{"compound": "potassium cadmium chloride K3Cd2Cl7", "space_group": "I4/mmm", "method": "vdW-DF-C09", "unit cell volume (Z = 2) [Å³]": 659.8, "volume per atom [Å³]": 27.49}
{"compound": "La2Mn3O3P3Y", "space_group": "Pmmn", "method": "DFT (r2SCAN)", "unit cell volume [Å³]": 421.7, "number of formula units Z": 2}
{"compound": "magnesium cadmium mercury selenide Mg3Cd2HgSe6", "space_group": "P3m1", "method": "PET-MAD-S 1.6 (machine-learned potential)", "unit cell volume (Z = 1) [Å³]": 332.9}
{"compound": "intermetallic Ta2Au", "space_group": "Fmmm", "method": "DFT (r2SCAN)", "unit cell volume (Z = 4) [Å³]": 210.7}
{"compound": "wurtzite-stannite Cu2HgS4Si", "method": "hybrid DFT (HSE06)", "unit cell volume [Å³]": 312.6, "number of atoms in the cell": 16}
{"compound": "Cd3HgSTe3", "space_group": "Pmm2", "method": "PET-OMat-S (machine-learned potential)", "unit cell volume [Å³]": 270.3, "number of formula units Z": 1}
{"compound": "titanium zirconium molybdenum carbide Ti2ZrMoC4", "space_group": "R3m", "method": "r2SCAN+D3(BJ)", "unit cell volume (hexagonal axes, Z = 3) [Å³]": 257.7}
{"compound": "FIK", "space_group": "I4/mmm", "method": "hybrid DFT (HSE06)", "unit cell volume (12 atoms) [Å³]": 341.7, "volume per atom [Å³]": 28.47}
{"compound": "Lu3ScZn2In2", "space_group": "I4mm", "method": "DFT (r2SCAN)", "unit cell volume [Å³]": 352.3, "number of formula units Z": 2}
{"compound": "indium gallium aluminum nitride In2GaAl3N6", "space_group": "Cm", "method": "PET-MAD-S 1.6+D3(BJ) (machine-learned potential)", "unit cell volume (24 atoms) [Å³]": 288.7}
{"compound": "W", "space_group": "Im-3m", "method": "N12", "unit cell volume (2 atoms) [Å³]": 31.53, "volume per atom [Å³]": 15.76}
{"compound": "PtV2Si2", "space_group": "P4/mbm", "method": "MACE-MPA-0 (machine-learned potential)", "unit cell volume (10 atoms) [Å³]": 136.6}
{"compound": "intermetallic Ti6IrCu", "space_group": "P-4m2", "method": "DFT (r2SCAN)", "unit cell volume [Å³]": 1242, "number of atoms in the cell": 80}
{"compound": "AlBr3 (aluminum bromide)", "space_group": "P21/c", "method": "optB88-vdW", "unit cell volume (Z = 4) [Å³]": 517.3}
{"compound": "HfSnS4", "space_group": "C2/c", "method": "rVV10", "unit cell volume (Z = 4) [Å³]": 563.3}
{"compound": "aluminum ruthenium oxide Al3RuO6", "space_group": "P2", "method": "DFT (r2SCAN)", "unit cell volume (20 atoms) [Å³]": 180.4, "volume per atom [Å³]": 9.020}
{"compound": "potassium indium selenide KInSe2", "space_group": "I-42d", "method": "hybrid DFT (HSE06)", "unit cell volume [Å³]": 536.3, "number of atoms in the cell": 16, "volume per atom [Å³]": 33.52}
{"compound": "CsLi2Ti30Mo6N39", "space_group": "P-3", "method": "DFT (r2SCAN)", "unit cell volume (78 atoms) [Å³]": 794.8, "volume per atom [Å³]": 10.19}
{"compound": "barium lanthanum oxide Ba3La4O9", "space_group": "R3", "method": "hybrid DFT (HSE06)", "unit cell volume (hexagonal axes) [Å³]": 943.2, "number of atoms in the cell": 48}
{"compound": "HfSe2Te2V", "space_group": "P-6m2", "method": "optB88-vdW", "unit cell volume [Å³]": 153.0, "number of atoms in the cell": 6}
{"compound": "intermetallic Sc4AgCd3", "space_group": "P4/mmm", "method": "DFT (r2SCAN)", "unit cell volume [Å³]": 170.8, "number of atoms in the cell": 8}
{"compound": "Mn16Be8AlSi23", "space_group": "P4mm", "method": "DFT (r2SCAN)", "unit cell volume (48 atoms) [Å³]": 507.4}
{"compound": "Ba2Mg2Al", "space_group": "C2/m", "method": "DFT (r2SCAN)", "unit cell volume (Z = 2) [Å³]": 355.8}
{"compound": "In2Se3 (indium(III) selenide)", "space_group": "P-3m1", "method": "r2SCAN+rVV10", "unit cell volume (5 atoms) [Å³]": 129.3}